{"formula": "Ta2TeSe3", "sg": "P-6m2", "xc": "r²SCAN+rVV10", "computed band gap with SOC [eV]": 0.00}
{"formula": "Sr2InBiN", "sg": "P4/mmm", "xc": "r²SCAN+rVV10", "computed band gap with SOC [eV]": 0.00}